r²SCAN run on rhombohedral Ga2Zr5N3 [R-3m, no. 166], (01-18) slab finished: work function φ = 3.17 eV
r2SCAN + spin-orbit coupling run on monoclinic BaBiO3 [C2/m, no. 12] (remark: The undoped crystal's own electrons and holes change the coefficient by 10 μV/K or more up to 10¹⁸ per cm³ at 300 K, up to 10²⁰ at 600 K and up to 10²⁰ at 900 K, and the second set's often at heavier doping and lower temperature too. Those values, of which some even have their sign reversed, hang on the gap, and on giving electrons and holes the same relaxation time. r2SCAN usually makes a gap too narrow. HSE06 gives these bands a gap of 0.59 eV) finished: σ/τ (no doping, third principal direction, T = 300 K) = 0.036 ×10¹⁸ per Ω m s, σ/τ (no doping, third principal direction, T = 600 K) = 0.95 ×10¹⁸ per Ω m s, σ/τ (no doping, third principal direction, T = 900 K) = 3.6 ×10¹⁸ per Ω m s
r²SCAN run on monoclinic Ag13In5 [Pm, no. 6] finished: formation energy per atom = -0.02 eV/atom
PBEsol run on rhombohedral Zr3N2 [R-3m, no. 166], under uniaxial strain of +2.4% in the [1-100] direction finished: volume = 14.4 Å³/atom
r2SCAN, against HSE06's band edges run on orthorhombic Cu2MgSiS4 [Pmn21, no. 31], mercury interstitial finished: donor depth below Ec = 2.15 eV, acceptor charge transition level referenced to the VBM = 2.85 eV, energy separation between the deepest defect level and the nearest band edge = 0.91 eV
LDA run on rhombohedral MoAl5 [R-3c, no. 167] (remark: doubtful: it includes the strain energy of another functional's geometry) finished: E − E(P321) = 2.20 meV/atom
r2SCAN+D3(BJ) run on Au2SiTe3 [Cmc21] (remark: without LO-TO splitting) finished: maximum zone-center phonon frequency (no LO-TO splitting) = 373 cm^-1
r²SCAN run on rhombohedral VCoNiSi3 [R3m, no. 160], under uniaxial strain of +2.25% in the [1-100] direction, other dimensions fixed finished: average nearest-neighbor distance = 2.328 angstrom, shortest Si–neighbor distance in the first coordination shell = 2.321 angstrom, first-shell Si bond distance (max.) = 2.706 angstrom
r²SCAN run on hexagonal TiCu2P2 [P63/mmc, no. 194] finished: ωp = 1.88 eV, square root of the mean-square Fermi velocity = 2.26 ×10⁵ m/s, product of electrical resistivity ρ and carrier mean free path λ = 33.3 ×10⁻¹⁶ Ω m², lowest Drude plasma frequency = 1.55 eV, ωp,max = 2.03 eV, best-axis ρλ = 27.3 ×10⁻¹⁶ Ω m²
r2SCAN+rVV10 run on Rb3NdTm2Se6 [C2/m] finished: first-neighbor distance r(Tm–Se) = 2.85 angstrom, first-neighbor distance r(Nd–Se) = 2.95 angstrom, first-neighbor distance r(Rb–Se) = 3.35 angstrom
r²SCAN run on trigonal Y6MnSn2S14 [P3, no. 143] finished: E_hull = 29 meV/atom, E_coh = 5.06 eV/atom, density = 4.17 g/cc, ΔHf (incl. SOC) = -1.766 eV/atom
r²SCAN run on AgAu6Sn [Amm2] finished: volume = 18.2 Å³/atom
rigid-ion Morse (force field) run on tetragonal SiGe3O8 [P-4, no. 81], under biaxial strain of -2.4% in the (001) plane finished: volume = 19.4 Å³/atom
r²SCAN run on orthorhombic TiTaB3 [Cmcm, no. 63] finished: N_3d(EF) of Ti in states/(eV·Ti atom) = 0.30, N_5d(EF) of Ta in states/(eV·Ta atom) = 0.30, N_2p(EF) of B in states/(eV·B atom) = 0.038
r2SCAN shifted to the HSE06 gap run on orthorhombic K2Bi(IO3)5 [Aem2, no. 39] finished: direct absorption edge (α = 1 μm⁻¹) = 4.40 eV, calculated optical absorption onset relative to Eg = 0.10 eV, direct absorption edge (α = 10 μm⁻¹) = 4.70 eV, direct optical absorption coefficient α at λ = 589 nm = 0.00 per μm, η_max of an ideal 0.5 μm thick solar cell (direct transitions only) = 0.0 %
HSE06 run on orthorhombic NbV2CN2 [Amm2, no. 38], fixed NbMo2CN2 cell finished: calculated energy band gap = 0.00 eV
G0W0@r2SCAN run on monoclinic CaHf3S6 [C2/m, no. 12], start: r²SCAN finished: G0W0 electron lifetime at 2 eV = 1.8 fs, electron IMFP at 2 eV (G0W0) = 1.0 nm, electron IMFP at 5 eV (G0W0) = 0.5 nm
GAM run on tetragonal Cu2HgSiS4 [I-42m, no. 121] finished: effective mass of electrons = 0.19 mₑ
r²SCAN run on orthorhombic SrCuNpS3 [Cmcm, no. 63] finished: E_hull = 2 meV/atom, E_coh = 4.97 eV/atom, density = 5.88 g/cc, ΔHf (incl. SOC) = -1.752 eV/atom
PBEsol run on Mg2ZrGeO6 [R3] (remark: doubtful: two programs disagree under PBEsol; without LO-TO splitting) finished: maximum zone-center phonon frequency (no LO-TO splitting) = 738 cm^-1
r²SCAN run on rhombohedral Zr2GaC [R-3m, no. 166] finished: volume = 16.9 Å³/atom
r²SCAN run on orthorhombic Pd6Ag5S [Immm, no. 71] finished: imaginary part of the interband dielectric function at 3 eV = 11, imaginary part of the interband dielectric function at 5 eV = 5.3
r²SCAN run on Y8As3S4 [C2/m] finished: second-order elastic constant C11 = 199 GPa, second-order elastic constant C12 = 27.6 GPa, second-order elastic constant C13 = 28.6 GPa, second-order elastic constant C22 = 193 GPa, second-order elastic constant C23 = 29.0 GPa, second-order elastic constant C33 = 192 GPa
MACE-MPA-0 (machine-learned potential) run on trigonal Be3Zn3SeTe5 [P3m1, no. 156] (remark: without LO-TO splitting) finished: maximum zone-center phonon frequency (no LO-TO splitting) = 497 cm^-1